Calculated properties

crystal, symmetry, theory, result
ScTaB4, Immm, hybrid DFT (HSE06), unit-cell volume (Z = 2) 111.5 Å³; volume per atom 9.289 Å³
BaSrYTaO6, I-4, MACE-MPA-0 (machine-learned potential), unit-cell volume (Z = 2) 301.8 Å³
GdCu2Al3, P6/mmm, PET-OMat-S (machine-learned potential), unit-cell volume 101.6 Å³; number of atoms in the cell 6
Pb3W2O9, C2, r2SCANh, unit-cell volume (Z = 2) 405.2 Å³
SnMoS4, P-6m2, vdW-DF-C09, unit-cell volume 117.0 Å³; number of atoms in the cell 6
C11H7N5, Cc, r2SCAN+rVV10, unit-cell volume (Z = 4) 918.2 Å³
Y2ZrRh3, P-3m1, DFT (PBEsol), unit-cell volume 111.9 Å³; number of atoms in the cell 6
AgSn2Sb, R-3m, DFT (PBEsol), "unit-cell volume (hexagonal axes, 12 atoms) 304.4 Å³"
HfTiNbSn, P4mm, DFT (LDA), unit-cell volume (Z = 1) 73.63 Å³
InGa2AsSb2, P3m1, DFT (PBEsol), unit-cell volume 171.4 Å³; number of formula units Z 1
hexagonal tungsten mononitride, P-6m2, SCAN, unit-cell volume 20.10 Å³; number of formula units Z 1
Pb2ClF5, I4mm, DFT (r2SCAN), unit-cell volume 391.2 Å³; number of atoms in the cell 16
Ti4C3N, R-3m, MACE-MPA-0 (machine-learned potential), "unit-cell volume (hexagonal axes, 24 atoms) 240.9 Å³; volume per atom 10.04 Å³"
K2AgSbS4, Pnn2, r2SCAN+rVV10, unit-cell volume (32 atoms) 841.6 Å³
HfNi4P2, P4_2/mnm, DFT (r2SCAN), unit-cell volume 166.7 Å³; number of atoms in the cell 14; volume per atom 11.91 Å³
K2Mg3Mo6O16, P-3m1, DFT (r2SCAN), unit-cell volume (Z = 1) 341.0 Å³; volume per atom 12.63 Å³
Cd4As2Br3, Pa-3, vdW-DF2, unit-cell volume 2327 Å³; number of atoms in the cell 72
Cu3CoCrSe4, P-42m, DFT (r2SCAN), unit-cell volume 176.8 Å³; number of atoms in the cell 9; volume per atom 19.64 Å³
In3AlGa2S2Se4, Cm, PBE+D3(BJ), unit-cell volume (Z = 2) 618.3 Å³; volume per atom 25.76 Å³
PbLa2SnO6, R3, hybrid DFT (HSE06), "unit-cell volume (hexagonal axes, 30 atoms) 489.8 Å³"
fluorite-type manganese(II) fluoride, -, r2SCAN+U, unit-cell volume (Z = 4) 138.6 Å³
NaHF2, R-3m, r2SCAN+rVV10, unit-cell volume (hexagonal axes) 136.8 Å³; number of formula units Z 3
C13H15O4P, P2_1, r2SCAN+rVV10, unit-cell volume 592.0 Å³; number of atoms in the cell 66; volume per atom 8.970 Å³
rock-salt CaTe, Fm-3m, hybrid DFT (HSE06), unit-cell volume 260.0 Å³; number of formula units Z 4
RhCuGa2, Cmme, DFT (r2SCAN), unit-cell volume 214.7 Å³; number of formula units Z 4; volume per atom 13.42 Å³
Cs3ZnF6, P-1, vdW-DF-C09, unit-cell volume 198.1 Å³; number of atoms in the cell 10
TiCoIr2, P4mm, DFT (PBEsol), unit-cell volume (4 atoms) 54.08 Å³
V3W2, Fmmm, PET-OMAD-S (machine-learned potential), unit-cell volume (20 atoms) 279.7 Å³
Zn2GeO4, R-3, r2SCAN+D3(BJ), unit-cell volume (hexagonal axes) 1659 Å³; number of formula units Z 18
CsCdAs, C2/m, r2SCAN+D3(BJ), unit-cell volume 422.8 Å³; number of atoms in the cell 12
WTaCo6, P-6m2, EAM (force field), unit-cell volume (Z = 1) 97.32 Å³
Sc6InGaN8, C2, DFT (PBEsol), unit-cell volume 357.9 Å³; number of formula units Z 2; volume per atom 11.18 Å³